- BaAuIn2Sn in I4mm: DFT-r2SCAN formation energy relative to the convex hull 0.0 meV atom⁻¹, E_coh per atom 3.33 eV/atom, DOS at the Fermi level 0.33 per eV per atom, γ_band 3.85 mJ/(mol K²), crystal density 8.06 g/cm3, formation energy with SOC -0.639 eV/atom
- cubic CmAs in Fm-3m: r²SCAN+rVV10 formation energy relative to the convex hull 0.0 meV atom⁻¹, E_coh per atom 5.22 eV/atom, DOS at the Fermi level 0.08 per eV per atom, γ_band 0.23 ×10⁻⁴ k_B/K per atom, crystal density 10.37 g/cm3, total magnetic moment 7 μB per formula unit
- orthorhombic HfRh2Sn2 in Pmmn: DFT-r2SCAN formation energy relative to the convex hull 21 meV atom⁻¹, E_coh per atom 5.45 eV/atom, DOS at the Fermi level 0.41 per eV per atom, γ_band 4.90 mJ/(mol K²), crystal density 10.65 g/cm3, formation energy with SOC -0.690 eV/atom
- monoclinic PuVCl6 in C2/m: r²SCAN+U+rVV10 formation energy relative to the convex hull 82 meV atom⁻¹, DOS at the Fermi level 0.54 per eV per atom, γ_band 10.24 mJ/(mol K²), crystal density 4.08 g/cm3, formation energy with SOC -1.881 eV/atom
- Ru2NbIn in Fm-3m: DFT-r2SCAN formation energy relative to the convex hull 0.0 meV atom⁻¹, E_coh per atom 5.72 eV/atom, DOS at the Fermi level 0.04 per eV per atom, γ_band 0.40 mJ/(mol K²), crystal density 10.68 g/cm3
- orthorhombic Ti2IrPd5 in Pbam: DFT-r2SCAN formation energy relative to the convex hull 32 meV atom⁻¹, E_coh per atom 5.27 eV/atom, DOS at the Fermi level 0.44 per eV per atom, γ_band 8.24 mJ/(mol K²), crystal density 11.59 g/cm3, formation energy with SOC -0.643 eV/atom
- C24H24F6PS16 in P-1: r²SCAN+rVV10 formation energy relative to the convex hull 147 meV atom⁻¹, E_coh per atom 4.46 eV/atom, DOS at the Fermi level 0.06 per eV per atom, γ_band 9.2 mJ/(mol K²), crystal density 1.91 g/cm3
- ZrSe5 in Cmcm: r²SCAN+rVV10 formation energy relative to the convex hull 37 meV atom⁻¹, E_coh per atom 4.04 eV/atom, DOS at the Fermi level 0.009 per eV per atom, γ_band 0.12 mJ/(mol K²), crystal density 5.11 g/cm3